Calculated properties

orthorhombic YMnC2 (No. 63), double counting: fixed, bands: r2scan, kelvin: 600 by r2SCAN+DMFT at 600 K with a fixed double counting -> smaller of the magnetic-ion shares of the valence and conduction band edge states in DMFT, taken as 0 when no gap exists or a wide band sets it 0.00 %
Ti2Si2O7 (P21/c), double counting: following, bands: r2scan, kelvin: 1200 by r2SCAN+DMFT at 1200 K -> smaller of the magnetic-ion shares of the valence and conduction band edge states in DMFT, taken as 0 when no gap exists or a wide band sets it 92 %